First-principles data

Task: estimate the r2SCAN+rVV10, with polar phonons by Feynman's polaron result for Na₂ZnSe₂ (Ibam, No. 72).
Answer: mass of the electrons' large polaron 0.261 mₑ

Q: What does r2SCAN, from the Fermi surface give for YCuIn (P-62m, No. 189)?
A: The mean plasma frequency is 3.65 eV.

When unstrained Na (bcc, Im-3m) is measured, the plasma energy is 5.71 eV (optical).
Task: estimate the GGA-PBE result for Na (Im-3m) (+2.25% shear strain between [110] and [001]).
Answer: density of states within about 0.2 eV of the Fermi level 0.458 states/eV per atom, mean Fermi velocity 10.73 10⁵ m/s, Drude plasma energy (mean over directions) 6.051 eV, resistivity times mean free path, ρλ (mean over directions) 13.92 10⁻¹⁶ Ω m², energy relative to the unstrained cell 0.205 meV/atom and shear stress 0.109 GPa

Q: What does GGA-PBEsol give for AlB2N2P (I-4m2)?
A: The elastic constant C13 is 136.6 GPa, the elastic constant C33 is 398.0 GPa, the elastic constant C44 is 198.7 GPa, the Poisson's ratio (Hill average) is 0.195, the Vickers hardness (empirical estimate) is 25.04 GPa and the longitudinal speed of sound in a polycrystal is 11.70 km/s.

Task: estimate the r²SCAN result for NiOsAl2 (Fm-3m).
Answer: density 9.91 g/cm³, energy above competing phases 0 meV/atom, cohesive energy 5.56 eV/atom and states at Fermi level 0.46 per eV per atom

Task: estimate the MACE-MPA-0+D3(BJ) (machine-learned potential) result for an isolated sheet of ordered WS₁.₅Se₀.₅ (Pm, No. 6) (number of layers: 2).
Answer: cleavage energy 0.52 J/m2

Task: estimate the HSE06@PBE result for ordered Mg₀.₅Cd₀.₅Te (P-4m2, No. 115) (ε = -2.4% along [001], all other strain components zero).
Answer: computed band gap 2.16 eV

Task: estimate the r2SCAN+rVV10 result for Si(OH)F₃ (Pc, No. 7).
Answer: energy of formation -2.74 eV/atom

Task: estimate the r2SCAN+rVV10 result for CuBe8C4 (R3m).
Answer: density 3.07 g/cm³, cohesive energy 4.85 eV/atom and states at Fermi level 0.147 per eV per atom

Task: estimate the PBE+D3(BJ) result for an isolated sheet of ordered In₀.₅Ga₀.₅Se (Cm, No. 8) (number of layers: 2).
Answer: cleavage energy 0.30 J/m2

Q: What does HSE give for La2PtO2 (P-3m1)?
A: The energy of formation is -2.65 eV/atom.

Task: estimate the r²SCAN result for SrPd₂Si₂ (I4/mmm, No. 139).
Answer: energy of formation -0.76 eV/atom